Simulation summary

rhombohedral LaYTeS (#160) / r2SCAN+rVV10 / plasmonic quality −ε1/ε2 at 633 nm 0.67 / sunlight absorbed by an opaque piece 54 % / daylight through a 10 nm film 65 % / width of hyperbolic range 0.00 eV / mean interband ε2 from 800 to 2500 nm 29
trigonal ScMgPd₂Ga₂ (#164) / r²SCAN / energy of formation -0.72 eV/atom
monoclinic TlFe₃Te₃ (#11) / r²SCAN / density 7.35 g/cm³
orthorhombic Ti₃Co₅Al₄ (#25), (010) biaxial strain, ε = +1.5% / PBEsol / volume 12.9 Å³/atom
Pt2Mo-type VNi₂ / r²SCAN / states at the Fermi level 0.82 per eV per atom
film of CuAu(101) on anatase-structured TiO₂(101) / r2SCAN+rVV10 / spacing 2.16 Å
monoclinic NaVSi₂O₆ (#15), at T = 600 K / r2SCAN+U / median free path (heat carriers) 13 nm / median speed (heat carriers) 4.0 km/s / median lifetime (heat carriers) 3.0 ps
rhombohedral CaMg₃Bi₃ (#148) / r2SCAN+rVV10 / states at the Fermi level 0.49 per eV per atom
monoclinic Ga₂GeBr₈ (#12) / r2SCAN+rVV10 shifted to the HSE06 gap / refractive index at 589 nm (along b) 2.00 / refractive index at 589 nm (nearly perpendicular to the ab plane) 2.10 / refractive index at 589 nm (at 4° from a) 2.12
Zn7CuO8 (P4/mmm) / r²SCAN / volume 9.7 Å³/atom
hexagonal KGaC (#194) / r²SCAN / highest zone-centre vibration of the computed cell 678.9 cm⁻¹
tetragonal Ba₃Hf₂O₅S₂ (#139), at T = 300 K / r²SCAN / frequency below which heat is carried (50%) 64 cm-1 / frequency below which heat is carried (90%) 250 cm-1
rhombohedral CsGdPo₂ (#166) / r2SCAN+rVV10 / sizes of spin moments (with spin-orbit coupling, Gd) 7.02 μB
tetragonal Rh₅AgIn₄ (#123) / r²SCAN / states at the Fermi level per eV per atom of its element (Rh 4d) 0.48 / states at the Fermi level per eV per atom of its element (Ag 4d) 0.11 / states at the Fermi level per eV per atom of its element (In 5s) 0.011 / states at the Fermi level per eV per atom of its element (In 5p) 0.11
alpha-Al₂O₃ (#167), pair made of N replacing O and interstitial Cu / HSE06 (remark: N_O–Cu_i(+5) may not be converged) / net spin moment (charge +5) 1 μB
Nb3WPt8 (Immm) / LAK (remark: doubtful: it includes the strain energy of another functional's geometry) / energy of formation -0.60 eV/atom